Calculated properties

Compound; Symmetry; Theory; Result
ZnRhSi2; P4/nmm; r2SCAN+SOC; "unit-cell volume 116.1 Å³; number of formula units Z 2"
TiGeSi; Fdd2; PBE; "unit-cell volume (Z = 8) 363.0 Å³; volume per atom 15.13 Å³"
tetragonal C4MoNbTa2; P4/mmm; SevenNet-l3i5 (machine-learned potential); "unit-cell volume 88.83 Å³; number of atoms in the cell 8"
orthorhombic CNb; Cmcm; r2SCAN; "unit-cell volume 99.43 Å³; number of formula units Z 4"
GaI2; C2/m; rVV10; "unit-cell volume 487.2 Å³; number of formula units Z 4; volume per atom 40.60 Å³"
monoclinic Ag3Al2Zn4; C2/m; r2SCAN; "unit-cell volume 279.5 Å³; number of formula units Z 2; volume per atom 15.53 Å³"
hexagonal Hf4N2SZn; P-6m2; MACE-MPA-0 (machine-learned potential); unit-cell volume (Z = 1) 120.8 Å³
rhombohedral B2Ba2MgO6; R-3m; PBEsol; "unit-cell volume (hexagonal axes) 403.0 Å³; number of formula units Z 3"
zincblende AlP; F-43m; PBE+D3(BJ); unit-cell volume (8 atoms) 161.9 Å³
tetragonal Ca2F2Po; I4/mmm; r2SCAN; unit-cell volume (10 atoms) 203.1 Å³
tetragonal InMo2Ti; P4/nmm; r2SCAN; unit-cell volume (Z = 2) 136.3 Å³
pyrite-type MgTe2; -; r2SCAN+rVV10; "unit-cell volume (12 atoms) 349.6 Å³; volume per atom 29.13 Å³"
hexagonal In3Ru2Ta3; P-62m; SCAN+rVV10; "unit-cell volume 142.2 Å³; number of formula units Z 1; volume per atom 17.77 Å³"
trigonal SSe5SiSn2; P3m1; rVV10; unit-cell volume (Z = 1) 223.5 Å³
monoclinic MoRu6; C2/m; r2SCAN; "unit-cell volume 193.8 Å³; number of atoms in the cell 14; volume per atom 13.84 Å³"
orthorhombic Cu2S3Sn; Fdd2; r2SCAN; "unit-cell volume 1918 Å³; number of atoms in the cell 96; volume per atom 19.98 Å³"
orthorhombic CdHo4S2; Cmcm; r2SCAN; "unit-cell volume 679.6 Å³; number of formula units Z 4"
hexagonal AlHf3; P63/mmc; r2SCAN; unit-cell volume (Z = 2) 162.2 Å³
zircon GdO4V; -; PBEsol; unit-cell volume (24 atoms) 325.0 Å³
cubic MnRuSbTi; F-43m; r2SCAN; "unit-cell volume 231.8 Å³; number of atoms in the cell 16"
trigonal Hf2O6Ti; P-3m1; r2SCAN; "unit-cell volume (9 atoms) 91.61 Å³; volume per atom 10.18 Å³"
YW2Fe10; Immm; r2SCAN; "unit-cell volume 355.7 Å³; number of atoms in the cell 26"
monoclinic AuKO2; C2/c; r2SCAN; unit-cell volume (Z = 4) 319.8 Å³
cubic KCdF3; Pm-3m; PBE; "unit-cell volume (Z = 1) 89.34 Å³; volume per atom 17.87 Å³"
tetragonal Ag2ClCs2Te2; I4/mmm; r2SCAN; "unit-cell volume 475.3 Å³; number of atoms in the cell 14"
rock-salt ZrN; Fm-3m; PBEsol; unit-cell volume (8 atoms) 94.35 Å³
monoclinic GdLiO2; P21/c; r2SCAN; "unit-cell volume 183.7 Å³; number of atoms in the cell 16"
MnRuPt2Ni2; P2/m; PET-OMat-S (machine-learned potential); "unit-cell volume 80.04 Å³; number of formula units Z 1"
delafossite CuGaO2; R-3m; r2SCAN; unit-cell volume (hexagonal axes, Z = 3) 131.7 Å³
monoclinic CdMg4O6Zn; C2/m; r2SCAN; "unit-cell volume (Z = 2) 240.7 Å³; volume per atom 10.03 Å³"
orthorhombic F10HfPb3; Pmmm; LDA; "unit-cell volume 185.0 Å³; number of atoms in the cell 14"
orthorhombic La2Pd8Sb; Amm2; r2SCAN; unit-cell volume (22 atoms) 435.8 Å³